DFT results

r2SCAN+rVV10 predicts that BiHgN in P-1, No. 2 has a Bi-6s N(EF) per eV per Bi atom of 0.016, a Bi-6p N(EF) per eV per Bi atom of 0.34, a Hg-5d N(EF) per eV per Hg atom of 0.009 and a N-2p N(EF) per eV per N atom of 0.008.

DFT-HSE06 predicts that CuSc2AsS2 in I-4m2, No. 119 has a wavenumber of the lowest-lying optical phonon at the Brillouin zone centre (negative if imaginary) of 48.94 cm⁻¹.

r2SCAN+rVV10 predicts that C7H8BBrO3 in P-1 has a mean net atomic charge of C from Bader analysis of 0.03 e, a mean net atomic charge of H from Bader analysis of 0.21 e, a mean net atomic charge of B from Bader analysis of 2.30 e, a mean net atomic charge of O from Bader analysis of -1.35 e and a mean net atomic charge of Br from Bader analysis of -0.12 e.

DFT-r2SCAN predicts that VSn2 in Fddd has an unscreened plasma energy of the conduction electrons of 2.04 eV, a solar absorptivity of the opaque material of 44 %, a luminous transmittance of a 10 nm thick film of 16 % and an average interband ε₂ between 800 and 2500 nm of 36.

DFT-HSE06 gives CeFeGe3 in Fmm2 (remark: doubtful: the average over energy may be far from the value at the Fermi level itself, and can even change the other way) a density of states within about 0.4 eV of the Fermi energy of 0.540 states/eV per atom.

DFT-r2SCAN gives VRhIr in Cmcm, No. 63 a volume-normalized absorption cross section of a small nanosphere in water (400–700 nm) of 6.3 μm²/μm³ and a volume-normalized absorption cross section of a small nanosphere in water (700–1350 nm) of 2.5 μm²/μm³.

DFT-r2SCAN predicts that BaCa2Y6O12 in P-6, No. 174 has a nearest-neighbour bond length d(Y–O) of 2.19 angstrom, a nearest-neighbour bond length d(Ca–O) of 2.46 angstrom and a nearest-neighbour bond length d(Ba–O) of 2.75 angstrom.

r2SCAN+U predicts that gadolinite (Y2Be2FeSi2O10) (T = 300 K) has a 3rd-order/2nd-order force ratio in percent for thermal displacements with classical statistics of 13, a four-phonon share of heat-carrying phonon scattering in per cent of 5 and a coherence contribution to lattice thermal conductivity in percent of 10.

DFT-r2SCAN predicts that K3CaHg2F9 in P-3m1, No. 164 has a formation energy per atom of -2.65 eV per atom.

r2SCAN+rVV10 gives olivine-structured BeAl2O4(100) with a Cd(0001) overlayer (remark: this method failed a lab check: a work of adhesion's change between two substrates) a work of interfacial separation per unit area of 1.18 J/m^2.

r2SCAN+U predicts that MgV4O10 in P-1, No. 2 has a density of states effective mass for electrons of 17 m0, an effective DOS Nc (T = 300 K) of 1.8e+21 per cm³, an energy separation to the next conduction band of the same spin of 0.01 eV, a hole effective mass mh* of 14 m0, a hole density-of-states effective mass of 12 m0 and a NV (300 K) of 1.1e+21 per cm³.

DFT-r2SCAN gives BaAu5In in R-3m, No. 166 a density of states at the Fermi energy of 0.28 per eV per atom.

r2SCAN+D3(BJ)+SOC predicts that TaPd5 in Cmmm, No. 65 ((010) in-plane biaxial strain of +0.8%) has a mean atomic volume of 15.0 Å3/atom.

r2SCAN+rVV10 shifted to the HSE06 gap gives SrSe (strontium selenide) in P63/mmc, No. 194 an ordinary index no at 589 nm (E ⊥ c) of 2.25 and a refractive index at 589 nm for light polarized along c of 2.29. Measurements on SrSe (Fm-3m) find a refractive index of 2.22 (at 589 nm).

DFT-HSE06 predicts that the S 2p3/2 core level of 3R-MoS2 in R3m has an EB referred to the valence-band maximum (VBM) of 161.38 eV.

M11 predicts that GeSi2 in I-4m2, No. 119 ((001) in-plane biaxial strain of -2%) has a calculated band gap of 4.62 eV.

DFT-r2SCAN gives Sc5As4Se in Immm, No. 71 an elastic stiffness constant C44 of 51.2 GPa, an elastic stiffness constant C55 of 84.8 GPa and an elastic stiffness constant C66 of 51.5 GPa.

r2SCAN+U gives Ra4LaMn3O12 in R-3m, No. 166 a calculated band gap with SOC of 0.00 eV.

MACE-MPA-0 (machine-learned potential) gives Si6Sn2CGe3 in Fmm2, No. 42 a formation energy per atom of 0.27 eV per atom.

r2SCAN+rVV10 gives Rb3Ce3PaTe8 in R-3m a splitting between the top valence band and the next same-spin band of 0.16 eV and a depth of the opposite-spin valence-band top below the VBM of 1.02 eV.

DFT-PBEsol gives Ca2ZnRu2 in C2/m, No. 12 a density of states within about 0.4 eV of the Fermi energy of 0.476 states/eV per atom and a highest Γ-point phonon frequency of the simulation cell of 280.7 cm⁻¹.

r2SCAN+rVV10 gives cubic NdCd(111) on a monoclinic ZnSiO3(100) substrate (remark: this method failed a lab check: work of separation) an interface separation energy of 2.83 J/m^2.

HSE06 + SOC gives holes in Ca3MgO4 in Cmmm, No. 65 a Seebeck coefficient (1e+18 cm⁻³ doping, 300 K) of 626 uV/K, a Seebeck coefficient (1e+19 cm⁻³ doping, 300 K) of 430 uV/K, a Seebeck coefficient (1e+20 cm⁻³ doping, 300 K) of 244 uV/K and a Seebeck coefficient (1e+21 cm⁻³ doping, 300 K) of 100 uV/K.

DFT-HSE06 gives a (001) film of Mg2Zr2Zn (about 10 Å thick (on the ordered crystal's own axes), with Cd for the outermost Mg) a density of states within about 0.2 eV of the Fermi energy of 0.488 states/eV per atom.

DD-r2SCANH gives TaBiO5 in C2/c, No. 15 (in the VBiO5 lattice) a calculated band gap of 3.66 eV.

a dielectric-dependent hybrid + SOC predicts that the interface of KTaO3 with La0.5Bi0.5ScO3, (001) orientation, at the in-plane lattice constant of La0.5Bi0.5ScO3 (remark: this method failed a lab check: barrier for electrons) has a conduction band offset of La0.5Bi0.5ScO3 with respect to KTaO3 of 0.986 eV.

r2SCAN+U gives Pu3Br3Cl4 in I-43d, No. 220 a main component Vzz of the EFG tensor at Br of -6.75 ×10²¹ V/m², an electric field gradient asymmetry η at the bromine nucleus of 0.07, an absolute value of the nuclear quadrupole coupling constant of bromine of 50.3 MHz, a Br NQR frequency ν_NQR (highest line) of 25.2 MHz, a main component Vzz of the EFG tensor at Cl of -4.93 ×10²¹ V/m² and an electric field gradient asymmetry η at the chlorine nucleus of 0.05.

r2SCAN+rVV10 gives InTaOI4 in C2, No. 5 a number of 2p electrons per oxygen atom in filled states of 4.8, an occupied O 2p band center relative to the valence band maximum of -4.82 eV, a number of 5p electrons per iodine atom in filled states of 5.1 and an occupied I 5p band center relative to the valence band maximum of -2.63 eV.

DFT-HSE06 gives ZnTe (zinc telluride) in P42/mnm, No. 136 a calculated Eg (direct) of 2.41 eV, a calculated band gap with SOC of 2.10 eV and a calculated minimum direct band gap with spin-orbit coupling of 2.10 eV. As measured, ZnTe (F-43m) has a band gap of 2.26 eV (298 K) and a band gap of 2.3 eV (bulk).

DFT-r2SCAN predicts that RbTlBeF4 in P21/m has a m*h,b of 1.7 m0, an effective hole mass along a direction tilted 4° from the normal to the b–c plane of 7.5 m0 and a hole eff. mass (4° from c) of 29 m0.

DFT-r2SCAN predicts that Ti4AlSnN2 in P-6m2, No. 187 has a number of 3d electrons per titanium atom in filled states of 2.8, an occupied Ti 3d band center relative to the Fermi level of -2.59 eV, a number of 3p electrons per aluminum atom in filled states of 2.3, an occupied Al 3p band center relative to the Fermi level of -2.88 eV, a number of 5s electrons per tin atom in filled states of 1.4 and an occupied Sn 5s band center relative to the Fermi level of -8.23 eV.

r2SCAN+rVV10 predicts that C8H12I2 in C2/c, No. 15 has an E_hull of 140 meV atom⁻¹, a crystal binding energy relative to isolated atoms of 4.25 eV per atom, a ρ of 2.36 g/cm³ and a formation energy with SOC of -0.034 eV per atom.